| Formula | Symmetry | Case | Theory | Remark | Result |
|---|---|---|---|---|---|
| Na4Ce3BiS8 | R-3m, rhombohedral | - | r2SCAN | - | enthalpy of formation -1.8 eV/atom |
| Cd3Al2Sn3As8 | P-42m, tetragonal | - | r²SCAN+rVV10 | - | net magnetization 0.0 μB per atom |
| TiCu/F-terminated diamond (110) metal-semiconductor junction | - | - | r2SCAN | - | energy per unit interface area -4.68 J m⁻² |
| A-site-ordered spinel LiFeCr4O8 | - | - | r²SCAN+U | - | bulk modulus B0 173 GPa |
| UCuAsN | P4/nmm, tetragonal | - | r2SCAN | - | DOS at the Fermi level (SOC included) 0.42 per eV per atom |
| ordered Hf0.5Zr0.5O2 | Pc, monoclinic | Ga-Y pair (Ga_Hf–Y_Hf), modeled as an ordered alloy | HSE06 | some electrons of Ga_Hf–Y_Hf(-4) may be the host's own; the host may rearrange around Ga_Hf–Y_Hf(-4) | metastable (3-/4-) charge transition level above the VBM 5.33 eV; metastable (3-/4-) charge transition level below the CBM 0.25 eV |
| MgSnAsP | I212121, orthorhombic | - | r2SCAN | - | bulk modulus B0 58 GPa |
| TmAlSi | Cmcm, orthorhombic | - | r2SCAN | - | modulus of elasticity in shear 72.0 GPa; Young's modulus E 174 GPa; Poisson's ratio σ 0.21; theoretical density 6.60 g cm⁻³; bulk modulus under hydrostatic loading 99.0 GPa; universal anisotropic index 0.24 |
| ordered Sr0.5Ca0.5S3 | P-4, tetragonal | - | r2SCAN | - | mean electronic dielectric constant ε∞ 6.039; isotropically averaged refractive index n(λ → ∞) 2.458 |
| Sr3Ag2Ge4 | C2/m, monoclinic | - | r2SCAN | - | interband part of Im ε(ω) at a photon energy of 0.5 eV 19; interband part of Im ε(ω) at a photon energy of 0.75 eV 16; interband part of Im ε(ω) at a photon energy of 1 eV 19; interband part of Im ε(ω) at a photon energy of 1.25 eV 12; interband part of Im ε(ω) at a photon energy of 1.5 eV 13; interband part of Im ε(ω) at a photon energy of 2 eV 12 |
| SrC8 | Fddd, orthorhombic | - | r2SCAN | - | calculated band-gap energy 0.0 eV |
| SrNi2Al9 | I41/amd, tetragonal | - | r2SCAN | - | hyperbolic spectral bandwidth Δ(ħω) 0.00 eV; avg. Im ε_inter for λ from 800 to 2500 nm 67 |
| Ca2La2RhPt2 | C2/m, monoclinic | - | r2SCAN | - | rhodium electric field gradient (Vzz) -11.9 ×10²¹ V/m²; asymmetry parameter η of the Rh EFG tensor 0.18 |
| K2UZr2Se6 | C2/m, monoclinic | - | r²SCAN+rVV10 | - | maximum local spin magnetic moment μ_spin within a sphere 2.42 μ_B |
| C13H9NO3 | P-1 | - | HSE06 | - | calculated minimum direct energy gap 3.22 eV; calculated band gap with SOC 3.22 eV |
| tetragonal TiAl (110) on top of tetragonal AgInTe2 (001) | - | - | r²SCAN+rVV10 | this method failed a lab check: work of separation | W_sep 1.82 J m⁻² |
| film of crystalline Nb3Ru on a-ZrO2, with 4.5 O/nm² at the interface | - | - | r²SCAN with HSE06 band edges | a learned potential made the glass; doubtful | hole injection barrier 3.769 eV |
| Y5Co2O12 | P1, triclinic | - | r²SCAN+U and HSE06 | - | frequency of the highest polar LO mode 721 cm^-1 |
| 4H-SiC | - | N-Ti pair (N_C–Ti_Si) | HSE06 | - | binding energy for p-type limit, EF = Ev (> 0 is attractive) 0.53 eV; binding energy for EF = Ev + Eg/2 (> 0 is attractive) 0.53 eV; binding energy for n-type limit, EF = Ec (> 0 is attractive) 1.34 eV; binding energy for neutral defects (> 0 is attractive) 1.47 eV |
| Cu2FeGeS4 | I-42m | neutral Fe vacancy, Fe-rich | r2SCAN | - | E_f 1.4 eV |
| PaNCl | Pmmn, orthorhombic | - | r²SCAN+rVV10 | - | magnitude of the spin contribution to the protactinium magnetic moment in the presence of SOC 0.60 μ_B; total spin moment (SOC included) 0.93 μB per formula unit |
| NbAuAl | P63/mmc, hexagonal | - | HSE06 | doubtful: it includes the strain energy of another functional's geometry | enthalpy of formation -0.3 eV/atom |
| tetragonal Ba2ZrS4 (001) with a tetragonal In (001) overlayer | - | - | r²SCAN+rVV10 with HSE06 band edges | this method failed a lab check: a barrier's change between two metals on one substrate | electron injection barrier -0.415 eV; hole injection barrier 1.78 eV |
| Ti2Ni2AlSb | I-42d, tetragonal | - | r²SCAN with spin–orbit coupling | The undoped crystal's own electrons and holes change the coefficient by 10 μV/K or more up to 10¹⁹ per cm³ at 600 K and up to 10²⁰ at 900 K, and the second set's often at heavier doping and lower temperature too. Those values, of which some even have their sign reversed, hang on the gap, and on giving electrons and holes the same relaxation time. HSE06 gives these bands a gap of 0.79 eV | thermopower S (undoped, a direction, 600 K) -314 μV/K; thermopower S (undoped, a direction, 900 K) -266 μV/K; Seebeck tensor component Scc at 600 K without doping -353 μV/K; Seebeck tensor component Scc at 900 K without doping -276 μV/K |
| Zr3SiAs | Cmcm, orthorhombic | - | HSE06 | - | enthalpy of formation -0.9 eV/atom |
| Sr2CdO3 | Immm | (001) surface, 10.4 Å film | HSE06 | - | surface electron affinity χ 1.2 eV |
| YbPtIn | P-62m, hexagonal | - | r2SCAN | - | C11 142 GPa; C12 75.4 GPa; C13 79.4 GPa; C33 107 GPa; C44 44.6 GPa |
| ordered Cd0.25Zn0.75O | Pmn21, orthorhombic | p-type transport | HSE06 with spin–orbit coupling | - | peak τ-scaled power factor σS²/τ at room temperature under the constraint abs(S) ≥ 100 μV K⁻¹ 12 ×10¹⁰ W/(m K² s) |
| RbPaNb2O8 | P-3m1, trigonal | - | r2SCAN | - | effective hole mass parallel to the ab plane 6.0 m_0; hole effective mass along [001] 2.2 m_0 |
| Pt3Cd | Cmmm, orthorhombic | - | r2SCAN | - | 450 nm reflectance 59 %; 550 nm reflectance 66 %; 633 nm reflectance 68 %; 650 nm reflectance 69 % |
| La2PtPdP2 | P-6m2, hexagonal | - | MS2 | - | volume per atom 21 Å^3/atom |
| Li2CdGeS4 | I-4, tetragonal | (101)-oriented surface | r2SCAN | may be polar | surface formation energy 0.5 J m⁻² |